Q: What does r2SCAN give for rhombohedral Zn6GaAl12 in #148?
A: The width of the hyperbolic frequency range is 0.00 eV and the average interband contribution to Im(ε) in the 800–2500 nm range is 41.

Task: estimate the HSE06 result for the point defect Tl_Pb in α-lead monoxide (remark: further charges may be stable).
Answer: trap level Et − Ev (0/+1) 0.17 eV, trap depth Ec − Et (0/+1) 1.79 eV, trap level Et − Ev (-1/0) 0.37 eV and trap depth Ec − Et (-1/0) 1.59 eV

Q: What does r2SCAN give for tetragonal Ti4Mn2InAl(001) surface in #115?
A: The γ_surf is 1.82 J m-2.

Q: What does HISS give for tetragonal RhPt2Ni5 in #139?
A: The magnetic moment per atom is 0.80 Bohr magnetons per atom.

Task: estimate the HSE06 result for the (10-11) surface of rhombohedral LaAlO3 in R-3c (ending in half a plane of LaO over O, from the bulk band edges).
Answer: E_vac − E_VBM 6.85 eV

Task: estimate the r2SCAN result for EuTiSbO6 in P312.
Answer: electron effective mass in the ab plane 10 mₑ and electron effective mass along [001] 11 mₑ

Q: What does r2SCAN give for orthorhombic Sr5(BO3)3F in #62?
A: The formation energy from the elements is -3.19 eV per atom.

Q: What does r2SCAN give for Co3Rh in Pmmn?
A: The net magnetization is 1.62 T and the spin polarization at the Fermi level is -62 %.

Q: What does r2SCAN give for SrTm5MgS8 in Immm?
A: The spectral width of the transparent region above the lowest plasmon frequency is 0.25 eV, the hyperbolic bandwidth is 0.02 eV, the chroma √(a*² + b*²) is 18, the L* is 36, the a* value is 17 and the b* (yellowness/blueness) is 7.

Task: estimate the r2SCAN result for orthorhombic La2Pd2Au in #65.
Answer: imaginary part of the interband dielectric function at 3 eV 12 and imaginary part of the interband dielectric function at 5 eV 8.5

Task: estimate the r2SCAN result for rhombohedral Ag6TaF12 in #148.
Answer: B0 44 GPa

Task: estimate the PBEsol + spin-orbit coupling result for 1T-tantalum carbosulfide.
Answer: superconducting gap parameter Δ 0.20 meV, relative spread of the superconducting gap 49 %, λL 62 nm, SC coherence length (ξ) 450 nm, phonon-enhanced Sommerfeld coefficient 4.1 mJ/(K² mol of formula units) and N(EF) for both spins 0.23 per eV per atom

Task: estimate the PBEsol result for Mg5ZnO6 in P4/mmm (remark: without LO-TO splitting).
Answer: highest-frequency Γ mode without LO–TO splitting 648 cm-1

Task: estimate the B3LYP result for triclinic AlGa3Se6 in #1.
Answer: Debye temperature derived from elastic moduli 234.7 K

Q: What does SevenNet-0 (machine-learned potential) give for orthorhombic Ta2Ni2GeSi in #26?
A: The frequency of the lowest Γ-point optical mode (negative values denote imaginary frequencies) is 70.38 cm-1.

Q: What does r2SCAN give for the point defect v_B^{0} in tetragonal Y3Ni4B4C3 in #139 (site 4e at 0 0 0.14, B-rich)?
A: The defect formation energy is 1.99 eV.

Task: estimate the HSE06 result for trigonal Na4Mg(SCN)6 in #163.
Answer: computed direct band gap 5.46 eV

Task: estimate the r2SCAN result for the point defect O_i in monoclinic TiTa2C2 in #15.
Answer: interstitial oxygen binding energy 4.17 eV, V(host + one O atom) − V(host) 0.4 Å^3 and change in the cell's net magnetic moment due to a single oxygen interstitial 0.00 μB

Q: What does r2SCAN+DMFT at 300 K with a fixed double counting, paramagnetic give for rhombohedral Th2Mn2Co15 in #166 (double counting: fixed, bands: r2scan, kelvin: 300)?
A: The PM-state E_gap (DMFT) is 0.0 eV, the largest dynamically screened local magnetic moment along a single axis in the paramagnetic phase (DMFT) is 3.02 μB and the maximum root-mean-square z component of the instantaneous local moment in DMFT is 3.34 μB.

Q: What does r2SCAN give for tetragonal SrTiNbIr2 in #119?
A: The average atomic basin volume of strontium from Bader analysis is 17.9 Å^3, the average atomic basin volume of titanium from Bader analysis is 11.2 Å^3, the average atomic basin volume of niobium from Bader analysis is 16.0 Å^3 and the average atomic basin volume of iridium from Bader analysis is 29.3 Å^3.

Q: What does r2SCAN give for cubic Cr2FeAl in #216?
A: The net magnetization is 0.23 T.

Task: estimate the HSE06 result for the (100) surface of Ge5Si11 in Cm (ending in GeSi3 over Ge2Si2, GeSi3 and GeSi3, from the bulk band edges).
Answer: E_vac − E_VBM 5.08 eV

Q: What does r2SCAN give for the point defect As_Bi in tetragonal Mg2Au3Bi in #123 (1 in 4)?
A: The a-axis lattice constant is 3.275 Å, the c-axis lattice parameter is 10.80 Å, the avg. dopant–NN distance (14 neighbors) is 3.273 Å and the change in average atomic volume is -2.333 %.

Q: What does r2SCAN give for tetragonal YCr4Al8(110) surface in #139 (terminated by 2 Al over 2 Al and YCr2)?
A: The WF is 4.55 eV.

Q: What does r2SCAN give for orthorhombic TaV4Mo in #65?
A: The mass per unit volume is 9.164 g/cm3, the average distance from each atom to its closest neighbor is 2.556 Å, the a-axis lattice constant is 4.386 Å, the cell length b is 12.89 Å, the c-axis lattice parameter is 3.082 Å and the ⟨dNN⟩ (Ta site, 14-fold coordination) is 2.880 Å.

Task: estimate the r2SCAN+U result for orthorhombic SrCo(AsO4)(OH) in #19.
Answer: a-axis hole effective mass 2.4 mₑ

Q: What does r2SCAN+rVV10 give for tetragonal Li2BaTiSe4 in #121?
A: The computed energy band gap is 1.87 eV.

Task: estimate the r2SCAN+rVV10 result for ruthenium dioxide (110)/ruthenium ditelluride (100).
Answer: shortest nearest-neighbour distance across the interface 2.09 Å and interfacial dipole energy 0.85 eV

Q: What does r2SCAN give for orthorhombic YGeSi in #63?
A: The V/N is 20.9 A^3/atom.

Q: What does r2SCAN shifted to the HSE06 gap give for K3HoSi2O7 in P63/mcm (remark: 4f levels left out)?
A: The threshold energy for direct absorption of 1 per micrometer is 6.38 eV, the computed excess of the optical onset over the energy gap is 1.03 eV, the threshold energy for direct absorption of 10 per micrometer is 7.25 eV, the α_direct at λ = 589 nm is 0.00 per μm and the η_max of an ideal 0.5 μm thick solar cell (direct transitions only) is 0.0 %.

Q: What does r2SCAN give for monoclinic Ta4W5Mo4 in #12?
A: The width of the hyperbolic frequency range is 0.00 eV and the average interband contribution to Im(ε) in the 800–2500 nm range is 39.

Task: estimate the r2SCAN result for rhombohedral NiHg2O in #160.
Answer: mass per unit volume 11.59 g/cm3, atomisation energy per atom 2.46 eV per atom and total DOS at the Fermi energy 0.14 per eV per atom